Calculated properties

Compound	Space group	Method	Result
Ca2FeAlAsO3	P4/nmm	DFT-r2SCAN	shear modulus 69.1 GPa; Young's modulus 172 GPa; Poisson ratio 0.24; density 4.44 g/cm³; hydrostatic bulk modulus 109 GPa; universal anisotropy index 0.80
Zr$_2$CuAl$_2$	C2/m, monoclinic	DFT-r2SCAN	shear modulus 69.0 GPa; Young's modulus 174 GPa; Poisson ratio 0.26; density 5.52 g/cm³; hydrostatic bulk modulus 120 GPa; universal anisotropy index 0.44
Hf3Co4Pd2In3	I4/mmm	DFT-r2SCAN	shear modulus 75 GPa; Young's modulus 194 GPa
Zr$_3$PtS	Cmcm, orthorhombic	DFT-r2SCAN	shear modulus 54.7 GPa; Young's modulus 145 GPa; Poisson ratio 0.33; density 8.40 g/cm³; hydrostatic bulk modulus 140 GPa; universal anisotropy index 0.39
Mg$_2$HfIr$_3$	Cmmm, orthorhombic	DFT-r2SCAN	shear modulus 94.9 GPa; Young's modulus 242 GPa; Poisson ratio 0.28; density 14.3 g/cm³; hydrostatic bulk modulus 181 GPa; universal anisotropy index 0.13
Cu3NiF6	P-1	r2SCAN+U	shear modulus 13.1 GPa; Young's modulus 35.5 GPa; Poisson ratio 0.36; density 4.44 g/cm³; hydrostatic bulk modulus 22.9 GPa; universal anisotropy index 4.9
GeNbTe$_6$	Pm, monoclinic	DFT-r2SCAN	shear modulus 13 GPa; Young's modulus 32 GPa
C$_3$H$_5$ClCu$_2$N$_4$S	C2/c, monoclinic	r2SCAN+rVV10	shear modulus 13.0 GPa; Young's modulus 34.2 GPa; Poisson ratio 0.31; density 2.56 g/cm³; hydrostatic bulk modulus 27.8 GPa; universal anisotropy index 1.9
NbMo$_5$	C2/m, monoclinic	DFT-r2SCAN	shear modulus 115 GPa; Young's modulus 299 GPa; Poisson ratio 0.31; density 9.92 g/cm³; hydrostatic bulk modulus 256 GPa; universal anisotropy index 0.34
Ho2CuB4O10	P21/c	DFT-r2SCAN	shear modulus 119 GPa; Young's modulus 301 GPa; Poisson ratio 0.26; density 6.49 g/cm³; hydrostatic bulk modulus 206 GPa; universal anisotropy index 0.08
La$_2$NiS	Cmcm, orthorhombic	DFT-r2SCAN	shear modulus 22.8 GPa; Young's modulus 60.6 GPa; Poisson ratio 0.33; density 6.17 g/cm³; hydrostatic bulk modulus 53.7 GPa; universal anisotropy index 2.6
RuAg3F7	Cm, #8	DFT-r2SCAN	shear modulus 16.2 GPa; Young's modulus 43.1 GPa; Poisson ratio 0.33; density 6.11 g/cm³; hydrostatic bulk modulus 32.9 GPa; universal anisotropy index 1.8
Pd6Cu2Al	Fmmm	DFT-r2SCAN	shear modulus 55.0 GPa; Young's modulus 149 GPa; Poisson ratio 0.36; density 10.5 g/cm³; hydrostatic bulk modulus 175 GPa; universal anisotropy index 2.4
Ti2WNi	P4/mmm	DFT-r2SCAN	shear modulus 57.4 GPa; Young's modulus 156 GPa; Poisson ratio 0.36; density 9.56 g/cm³; hydrostatic bulk modulus 181 GPa; universal anisotropy index 0.41
Rh3Al16	Ccce	DFT-r2SCAN	shear modulus 58.9 GPa; Young's modulus 150 GPa; Poisson ratio 0.27; density 3.94 g/cm³; hydrostatic bulk modulus 108 GPa; universal anisotropy index 0.56
TiP$_2$S$_6$	Fdd2, orthorhombic	r2SCAN+rVV10	shear modulus 6.7 GPa; Young's modulus 17.5 GPa; Poisson ratio 0.31; density 2.25 g/cm³; hydrostatic bulk modulus 13.7 GPa; universal anisotropy index 9.8
Mg2IrCu	Fm-3m	DFT-r2SCAN	shear modulus 30.4 GPa; Young's modulus 83.8 GPa; Poisson ratio 0.38; density 8.53 g/cm³; hydrostatic bulk modulus 115 GPa; universal anisotropy index 34
NaZnP	P4/nmm, tetragonal	DFT-r2SCAN	shear modulus 30.0 GPa; Young's modulus 74.9 GPa; Poisson ratio 0.25; density 3.55 g/cm³; hydrostatic bulk modulus 49.0 GPa; universal anisotropy index 0.53
Ba$_2$Ag$_4$GaSn$_3$	P$\bar{4}$m2, tetragonal	DFT-r2SCAN	shear modulus 20.9 GPa; Young's modulus 55.5 GPa; Poisson ratio 0.33; density 7.21 g/cm³; hydrostatic bulk modulus 54.3 GPa; universal anisotropy index 0.31
MgAuF$_5$	P$\bar{1}$, triclinic	DFT-r2SCAN	shear modulus 22.4 GPa; Young's modulus 56.3 GPa; Poisson ratio 0.26; density 5.50 g/cm³; hydrostatic bulk modulus 32.5 GPa; universal anisotropy index 5.4
CrCoRuGe	F-43m	DFT-r2SCAN	shear modulus 70.9 GPa; Young's modulus 193 GPa; Poisson ratio 0.36; density 9.43 g/cm³; hydrostatic bulk modulus 225 GPa; universal anisotropy index 3.5
MnGa$_6$	P2$_1$/m, monoclinic	DFT-r2SCAN	shear modulus 25 GPa; Young's modulus 67 GPa
La$_2$Cu$_3$AuGe$_4$	P$\bar{4}$m2, tetragonal	DFT-r2SCAN	shear modulus 47.2 GPa; Young's modulus 123 GPa; Poisson ratio 0.30; density 8.44 g/cm³; hydrostatic bulk modulus 102 GPa; universal anisotropy index 0.29
LaWMoSi$_2$C	Pmmm, orthorhombic	DFT-r2SCAN	shear modulus 115 GPa; Young's modulus 285 GPa; Poisson ratio 0.24; density 8.23 g/cm³; hydrostatic bulk modulus 178 GPa; universal anisotropy index 0.23
Y$_4$Cr$_2$TaSbO$_{14}$	C2/m, monoclinic	r2SCAN+U	shear modulus 111 GPa; Young's modulus 281 GPa
KLaP$_2$S$_6$	P2$_1$/c, monoclinic	r2SCAN+rVV10	shear modulus 14 GPa; Young's modulus 37 GPa
HfZrNb$_2$Si$_2$	I4mm, tetragonal	DFT-r2SCAN	shear modulus 66.6 GPa; Young's modulus 175 GPa; Poisson ratio 0.32; density 7.91 g/cm³; hydrostatic bulk modulus 159 GPa; universal anisotropy index 5.7
RuPd4Pt5	P4/mmm	DFT-r2SCAN	shear modulus 76.9 GPa; Young's modulus 208 GPa; Poisson ratio 0.35; density 16.7 g/cm³; hydrostatic bulk modulus 235 GPa
pyrite-type PdN$_2$	-	DFT-r2SCAN	shear modulus 41 GPa; Young's modulus 103 GPa
Sc3AlN2	P63/mmc	r2SCAN+rVV10	shear modulus 102 GPa; Young's modulus 245 GPa
CuPtTe$_4$	P2/m, monoclinic	r2SCAN+rVV10	shear modulus 30.5 GPa; Young's modulus 76.6 GPa; Poisson ratio 0.26; density 8.77 g/cm³; hydrostatic bulk modulus 48.7 GPa; universal anisotropy index 1.3
TiIn$_3$	I4/mmm, tetragonal	DFT-r2SCAN	shear modulus 46.8 GPa; Young's modulus 118 GPa; Poisson ratio 0.26; density 7.75 g/cm³; hydrostatic bulk modulus 82.7 GPa; universal anisotropy index 0.42